First-principles data

* CrNi₆Pd in P4/mmm: r2SCAN volume dependence of the magnetic moment, ∂ln m/∂ln V 2.27, bulk modulus 184 GPa
* Heusler Co₂TiSn in Fm3̄m: r2SCAN volume dependence of the magnetic moment, ∂ln m/∂ln V 1.62, bulk modulus 171 GPa